Simulation summary

Calculations on HfAuGa (space group F-43m) with r2SCAN yield a unit cell volume (Z = 4) of 239.8 Å³ and a volume per atom of 19.98 Å³.
With LDA, we obtain for Sn4SSeTe2 (space group C2/m) a cell volume of 431.5 Å³ and a number of atoms in the cell of 16.
With r2SCAN+D3(BJ), we obtain for tetragonal Be₄SeS₃ (space group I4mm) a unit cell volume of 263.9 Å³ and a number of formula units Z of 2.
Calculations on trigonal Pb₄Mg₂Se₅Te (space group P3̄m1) with PBEsol yield a unit cell volume of 319.3 Å³ and a number of formula units Z of 1.
Calculations on Ge5Se6 (space group C2/m) with r2SCAN+rVV10 yield a unit cell volume (Z = 2) of 490.2 Å³.
Calculations on trigonal TlSiS₃ (space group P3̄1m) with r2SCAN+D3(BJ) yield a volume of the conventional unit cell of 226.6 Å³ and a number of formula units Z of 2.
With r2SCAN, we obtain for CsBa(CO3)2 (space group C2/c) a volume of the conventional unit cell of 739.2 Å³ and a number of atoms in the cell of 40.
With PBEsol, we obtain for δ-SbNi₃ a unit cell volume of 99.31 Å³ and a number of formula units Z of 2.